Mn2VO5 in C2/c by DFT-r2SCAN => highest magnetic moment on any atom 3.95 μB, magnetisation μ_0M 0.00 T, ferromagnetic stabilization energy relative to the lowest competing magnetic order -36 meV per magnetic atom
MoF3 in R-3c, No. 167 by DFT-HSE06 => highest magnetic moment on any atom 1.71 μB, magnetisation μ_0M 0.00 T [lab value: ordered moment 3 μB (rhombohedral VF3 type, for Mo, approximate, neutron diffraction)]